| crystal | symmetry | method | result |
|---|---|---|---|
| PbSb2O6-type MnSb2O6 | - | rMS-RPBEl | unit cell volume 114.0 Å³; number of formula units Z 1 |
| tetragonal CoNiZn2 | #123 | r²SCAN+rVV10 | unit cell volume 46.94 Å³; number of formula units Z 1; volume per atom 11.74 Å³ |